Computed values

When In₂PtSr (Cmcm) is calculated with r2SCAN, the vibrational entropy (50 K) is 29.6 J/(mol K), the vibrational entropy (100 K) is 77.6 J/(mol K), the vibrational entropy (200 K) is 140.0 J/(mol K), the vibrational entropy (298 K) is 178.4 J/(mol K), the vibrational entropy (600 K) is 247.6 J/(mol K) and the vibrational entropy (1000 K) is 298.4 J/(mol K).